Calculated properties

tetragonal Ti4Sr3BaO12 in I4mm, #107, O monovacancy, direct coordinates 0.25 0.25 0.51, Wyckoff symbol 8c by DD-RSH-CAM (remark: further charges may be stable; By its imaginary polar vibration the perfect crystal would distort at 0 K, and these numbers are for the undistorted form) -> emission linewidth at 300 K for hole capture by the +1 charge state 0.73 eV
monoclinic KNd(SO4)2·H2O in P21/c, #14, O-site N, 4e site (0.3, 0.54, 0.53) by r2SCAN with HSE06 band edges -> emission FWHM at 300 K for electron capture in charge state 0 0.83 eV
monoclinic V2SnSrO8 in C2/c, #15, vanadium on the Sn site by r2SCAN with HSE06 band edges -> emission FWHM at 300 K for electron capture in charge state +1 0.61 eV
TiGeO4 in Cmmm, V on Ti's site by r2SCAN with HSE06 band edges -> emission linewidth at 300 K for hole capture by the 0 charge state 0.64 eV
hexagonal Ga2S3, Ga-site Sm, at (0.01, 0.33, 0), Wyckoff 6a by r2SCAN with HSE06 band edges -> emission FWHM at 300 K for electron capture in charge state +1 0.46 eV
orthorhombic Tm3B5O12 in Pmna, #53, Tm-site Mg, 8i position, fractional coordinates 0.14, -0.0, 0.31 by r2SCAN with HSE06 band edges (remark: further charges may be stable) -> emission FWHM at 300 K for electron capture in charge state 0 0.86 eV
Cd2ZnS3 in Imm2, Li on Cd's site by r2SCAN with HSE06 band edges -> emission FWHM at 300 K for electron capture in charge state 0 0.40 eV
monoclinic Ba2SiSe4 in P21/m, #11, Se-site N, 4f site at (0.01, 0.51, 0.28) by r2SCAN+rVV10 with HSE06 band edges (remark: further charges may be stable) -> emission FWHM at 300 K for electron capture in charge state 0 0.51 eV
monoclinic BaAs2O6 in C2/c, #15, interstitial O by r2SCAN with HSE06 band edges -> emission FWHM at 300 K for electron capture in charge state -1 0.80 eV
SnTa2O6 in C2/c, interstitial Ta by r2SCAN with HSE06 band edges -> emission linewidth at 300 K for hole capture by the +4 charge state 0.51 eV
orthorhombic MgGeN2 in Pna21, #33, Mg monovacancy by r2SCAN with HSE06 band edges -> emission FWHM at 300 K for electron capture in charge state -1 0.52 eV
YAB (YAl3B4O12) in R32, #155, B monovacancy, 9e site (0.56, 0, 0.5) by r2SCAN with HSE06 band edges (remark: further charges may be stable) -> emission linewidth at 300 K for hole capture by the -3 charge state 0.73 eV
monoclinic As2Se3 in P21/c, Se on As's site, site 4e at 0.37 0.2 0.76 by HSE06 -> emission FWHM at 300 K for electron capture in charge state 0 0.40 eV
BaSr2AlO4F in I4/mcm, Ni on Al's site by r2SCAN with HSE06 band edges -> emission FWHM at 300 K for electron capture in charge state 0 0.68 eV
ZrSiO4 in I41/amd, P on Si's site by r2SCAN with HSE06 band edges -> emission linewidth at 300 K for hole capture by the 0 charge state 0.65 eV
GaAlP2 in I-42d, interstitial H by r2SCAN with HSE06 band edges -> emission FWHM at 300 K for electron capture in charge state 0 0.57 eV
Hf3TiO8 in P-1, O vacancy, site 2i at 0.43 0.66 0.92 by HSE06 (remark: further charges may be stable) -> emission linewidth at 300 K for hole capture by the +1 charge state 0.71 eV
tetragonal NaRbS in P4/nmm, #129, interstitial S by r2SCAN+rVV10 with HSE06 band edges -> emission linewidth at 300 K for hole capture by the -2 charge state 0.66 eV
4H-SiC, C-site Y, at (0, 0, 0.19), Wyckoff 2a by r2SCAN with HSE06 band edges (remark: further charges may be stable) -> emission linewidth at 300 K for hole capture by the -1 charge state 0.35 eV
orthorhombic BiLuO3 in Pnma, #62, Bi on the Lu site by r2SCAN with HSE06 band edges (remark: further charges may be stable) -> emission FWHM at 300 K for electron capture in charge state +2 0.69 eV
tetragonal AlInN2 in I-42d, #122, interstitial N by r2SCAN with HSE06 band edges (remark: further charges may be stable) -> emission FWHM at 300 K for electron capture in charge state +2 0.70 eV
tetragonal Hf2ON2 in I4/mmm, #139, Hf-site Fe by r2SCAN with HSE06 band edges -> emission FWHM at 300 K for electron capture in charge state 0 0.60 eV
orthorhombic In2SrS4 in Fddd, #70, Sr-site Li, at (0.12, 0.12, 0.62) on the 8b Wyckoff position by r2SCAN+rVV10 with HSE06 band edges (remark: further charges may be stable) -> emission FWHM at 300 K for electron capture in charge state 0 0.44 eV
cubic Zn3CdS4 in P-43m, #215, Zn monovacancy by r2SCAN with HSE06 band edges -> emission FWHM at 300 K for electron capture in charge state -1 0.37 eV
rhombohedral In6TeO12 in R-3, #148, In-site Gd by r2SCAN with HSE06 band edges -> emission FWHM at 300 K for electron capture in charge state +1 0.58 eV
Mg3TeSe2 in Cc, Li on Mg's site, site 4a at 0.03 0.24 0.5 by r2SCAN+rVV10 with HSE06 band edges (remark: further charges may be stable) -> emission FWHM at 300 K for electron capture in charge state 0 0.45 eV
C-type Lu2O3, Lu-site Zr, at (0, 0, 0), Wyckoff 8a by r2SCAN with HSE06 band edges (remark: further charges may be stable) -> emission linewidth at 300 K for hole capture by the 0 charge state 0.64 eV
monoclinic RhZnF5 in C2/c, #15, Zn on the Rh site by r2SCAN with HSE06 band edges (remark: further charges may be stable) -> emission FWHM at 300 K for electron capture in charge state 0 0.59 eV
ilmenite-type TiZnO3 in R-3, #148, O-site Cl by r2SCAN with HSE06 band edges (remark: further charges may be stable) -> emission linewidth at 300 K for hole capture by the 0 charge state 0.61 eV
monoclinic NbInO4 in P2/c, #13, O-site F, Wyckoff position 4g (0.24, 0.12, 0.6) by HSE06 (remark: further charges may be stable) -> emission linewidth at 300 K for hole capture by the 0 charge state 0.69 eV
2H-WS2 in P63/mmc, interstitial N by DD-RSH-CAM -> emission linewidth at 300 K for hole capture by the -1 charge state 0.18 eV
monoclinic CaH2P2O7 in C2/c, #15, O-site C, 4e site (0, 0.53, 0.25) by r2SCAN with HSE06 band edges (remark: further charges may be stable) -> emission FWHM at 300 K for electron capture in charge state 0 1.09 eV